We ran r2SCAN+rVV10 on YRhTiO5 (P21/c) and found that its cell volume (64 atoms) is 696.3 Å³.
We ran PET-OMat-S (machine-learned potential) on CoPt₂NiAl₄ (No. 38) and found that its conventional cell volume is 214.8 Å³, its number of atoms in the cell is 16 and its volume per atom is 13.42 Å³.
When AuZn5 (P-62m) is calculated with r²SCAN, the volume of the conventional unit cell (Z = 1) is 87.12 Å³ and the volume per atom is 14.52 Å³.
When As₂S₂Se (No. 166) is calculated with r2SCAN+D3(BJ), the unit cell volume (hexagonal axes) is 316.9 Å³, the number of formula units Z is 3 and the volume per atom is 21.13 Å³.
We ran r²SCAN on Ru₂Ir₂Cu (No. 164) and found that its unit cell volume (5 atoms) is 67.55 Å³.
We ran HSE06+D3 on HfGeTe₄ (No. 31) and found that its unit cell volume is 346.8 Å³, its number of formula units Z is 2 and its volume per atom is 28.90 Å³.
We ran PBE+U on Tl2NiC2O6 (R-3) and found that its unit cell volume (hexagonal axes) is 531.0 Å³, its number of formula units Z is 3 and its volume per atom is 16.09 Å³.
We ran r²SCAN on ZrTaRu₂SbTe (No. 115) and found that its cell volume V (Z = 1) is 120.5 Å³.
We ran MACE-MPA-0 (machine-learned potential) on SnSiO4 (C2) and found that its unit cell volume is 445.4 Å³ and its number of formula units Z is 4.
We ran PBE on ordered K₀.₅Rb₀.₅Au (No. 225) and found that its unit cell volume (16 atoms) is 556.5 Å³.
We ran PBE on CoNi₂SiGe₅ (No. 44) and found that its cell volume V is 273.7 Å³ and its number of formula units Z is 2.
We ran r²SCAN on Sr2SiS4 (Ama2) and found that its conventional cell volume is 710.8 Å³ and its number of formula units Z is 4.
We ran HSE06 on ZnInGaSe2STe (P1) and found that its unit cell volume is 190.3 Å³ and its number of atoms in the cell is 7.
We ran MACE-MPA-0 (machine-learned potential) on YScO₃ (No. 148) and found that its unit cell volume (hexagonal axes) is 400.5 Å³, its number of atoms in the cell is 30 and its volume per atom is 13.35 Å³.
We ran r²SCAN on NaHgBi (No. 216) and found that its volume of the conventional unit cell (12 atoms) is 348.1 Å³.
When Pd₂AuCu₃ (No. 123) is calculated with HSE06, the cell volume V (Z = 1) is 83.27 Å³ and the volume per atom is 13.88 Å³.
We ran r²SCAN on BaNbF₆ (No. 12) and found that its conventional cell volume (16 atoms) is 243.2 Å³.
We ran PET-OMat-S (machine-learned potential) on CsBaI₃ (No. 62) and found that its unit cell volume is 1054 Å³ and its number of formula units Z is 4.
When K₃Lu₃Se₂S₄ (No. 12) is calculated with HSE06, the conventional cell volume is 633.0 Å³, the number of formula units Z is 2 and the volume per atom is 26.38 Å³.
When CuNiS₂ (No. 156) is calculated with PBEsol, the conventional cell volume (Z = 3) is 182.7 Å³ and the volume per atom is 15.22 Å³.
When BaZn₃Al (No. 107) is calculated with HSE06, the unit cell volume is 231.2 Å³ and the number of formula units Z is 2.
When spinel CdIn₂Se₄ is calculated with r²SCAN, the volume of the conventional unit cell is 1497 Å³, the number of formula units Z is 8 and the volume per atom is 26.74 Å³.
When La2Bi2Ti3O12 (I4/mmm) is calculated with r²SCAN, the volume of the conventional unit cell (38 atoms) is 481.1 Å³ and the volume per atom is 12.66 Å³.
We ran rev-vdW-DF2 on Cd₂PI (No. 156) and found that its unit cell volume is 127.6 Å³, its number of formula units Z is 1 and its volume per atom is 31.91 Å³.
We ran rev-vdW-DF2 on Mo2SeTe3 (Pmn21) and found that its unit cell volume (12 atoms) is 292.9 Å³.
We ran EAM (force field) on Ti₃Ni₂Ag₃ (No. 189) and found that its unit cell volume is 130.6 Å³ and its number of atoms in the cell is 8.
We ran PET-OMat-S (machine-learned potential) on Hf2TiCN2 (I4/mmm) and found that its volume of the conventional unit cell (12 atoms) is 136.0 Å³.
We ran PBE on RuSe₂ (No. 58) and found that its unit cell volume (Z = 2) is 112.0 Å³.
We ran PET-OMat-S (machine-learned potential) on LiCa₄GaAs₄ (No. 8) and found that its conventional cell volume (Z = 2) is 492.9 Å³.
When NaLaNi4In4 (P2/m) is calculated with PBEsol, the cell volume (Z = 1) is 198.0 Å³.
We ran r²SCAN on perovskite EuVO₃ and found that its conventional cell volume is 227.0 Å³ and its number of formula units Z is 4.
When WMoGeSi₃ (No. 123) is calculated with HSE06, the volume of the unit cell is 164.2 Å³ and the number of atoms in the cell is 12.